Calculated properties

When unstrained GeTe (amorphous) is measured, the optical gap is 0.7 eV (298 K, Tauc gap). With r²SCAN+rVV10, we obtain for γ-GeTe (Pnma) ((001)-plane biaxial strain: +3%) a calculated E_gap of 0.65 eV.
Calculations on the scandium nickel aluminum germanide Sc2NiAl4Ge2 (I4/mmm) with LAK yield a calculated E_gap of 0.00 eV.